Computed values

SnCuO2 (P4mm) was studied in DFT-LDA (remark: doubtful: it relaxed to a cell whose proportions differ from the given one's by over 8%), where its conventional cell volume equals 54.00 Å³ and its number of atoms in the cell equals 4. Within HSE06+D3, CaOCl (C2/m) is found to have a cell volume V (12 atoms) of 238.5 Å³ and a volume per atom of 19.87 Å³. Within r2SCAN meta-GGA, MnNi2In4 (P4/mmm) is found to have a conventional cell volume of 124.4 Å³ and a number of formula units Z of 1. CO2 (Pa-3) was studied in r²SCAN+D3(BJ), where its cell volume (Z = 4) equals 162.4 Å³.